Simulation summary

In1 Se2 Y1 in #160 was studied in r2SCAN and r2SCAN+rVV10 (remark: signs depend on the cell's orientation), where its bare electronic contribution to r$_{22}$ equals -1.45 pm/V, its bare electronic contribution to r$_{33}$ equals 0.74 pm/V, its bare electronic contribution to r$_{51}$ equals -0.47 pm/V and its bare electronic contribution to r$_{13}$ equals -0.57 pm/V.

Within r²SCAN, anhydrite III (CaSO$_4$) in #181 (remark: signs depend on the cell's orientation) is found to have a bare electronic contribution to r$_{41}$ of 0.00 pm/V.

K1 P2 S6 Sm1 in #4 was studied in r²SCAN (remark: signs depend on the cell's orientation), where its bare electronic contribution to r$_{12}$ equals 0.30 pm/V, its bare electronic contribution to r$_{22}$ equals 1.08 pm/V, its bare electronic contribution to r$_{61}$ equals 0.30 pm/V, its bare electronic contribution to r$_{41}$ equals -0.16 pm/V, its bare electronic contribution to r$_{32}$ equals -0.14 pm/V and its bare electronic contribution to r$_{43}$ equals -0.13 pm/V.

Al1 O4 Sb1 in #109 was studied in r²SCAN (remark: signs depend on the cell's orientation), where its bare electronic contribution to r$_{13}$ equals 0.00 pm/V, its bare electronic contribution to r$_{51}$ equals 0.00 pm/V and its bare electronic contribution to r$_{33}$ equals -0.21 pm/V.

Rb2 S5 in #19 was studied in r2SCAN and r2SCAN+rVV10 (remark: signs depend on the cell's orientation), where its bare electronic contribution to r$_{41}$ equals 0.59 pm/V, its bare electronic contribution to r$_{52}$ equals 0.51 pm/V and its bare electronic contribution to r$_{63}$ equals 0.53 pm/V.

Within r²SCAN, CoPS in Pca21 (remark: signs depend on the cell's orientation) is found to have a bare electronic contribution to r$_{33}$ of -0.64 pm/V, a bare electronic contribution to r$_{23}$ of 0.31 pm/V, a bare electronic contribution to r$_{42}$ of 0.31 pm/V, a bare electronic contribution to r$_{13}$ of 0.24 pm/V and a bare electronic contribution to r$_{51}$ of 0.24 pm/V.

Within r²SCAN, Ag2CdGeS4 in Pmn21 (remark: signs depend on the cell's orientation) is found to have a bare electronic contribution to r$_{33}$ of -2.80 pm/V, a bare electronic contribution to r$_{23}$ of 1.01 pm/V, a bare electronic contribution to r$_{42}$ of 0.98 pm/V, a bare electronic contribution to r$_{51}$ of 0.09 pm/V and a bare electronic contribution to r$_{13}$ of 0.09 pm/V.

Within r²SCAN, Ag1 Ga1 Ge1 O4 in #82 (remark: signs depend on the cell's orientation) is found to have a bare electronic contribution to r$_{13}$ of -0.33 pm/V, a bare electronic contribution to r$_{41}$ of -0.58 pm/V, a bare electronic contribution to r$_{63}$ of -0.57 pm/V and a bare electronic contribution to r$_{51}$ of -0.34 pm/V.

tetragonal beta-Bi$_2$O$_3$ was studied in r²SCAN (remark: signs depend on the cell's orientation), where its bare electronic contribution to r$_{41}$ equals 0.43 pm/V and its bare electronic contribution to r$_{63}$ equals 0.44 pm/V.

stillwellite-type BaBPO$_5$ was studied in r²SCAN (remark: signs depend on the cell's orientation), where its bare electronic contribution to r$_{11}$ equals -0.01 pm/V and its bare electronic contribution to r$_{41}$ equals 0.00 pm/V.

Within r2SCAN and r2SCAN+rVV10, Ag2 Al1 Ga1 Se4 in #82 (remark: signs depend on the cell's orientation) is found to have a bare electronic contribution to r$_{41}$ of -2.15 pm/V, a bare electronic contribution to r$_{63}$ of -2.06 pm/V, a bare electronic contribution to r$_{13}$ of 0.68 pm/V and a bare electronic contribution to r$_{51}$ of 0.71 pm/V.

alarsite (AlAsO$_4$) was studied in r²SCAN (remark: signs depend on the cell's orientation), where its bare electronic contribution to r$_{11}$ equals -0.50 pm/V and its bare electronic contribution to r$_{41}$ equals 0.00 pm/V.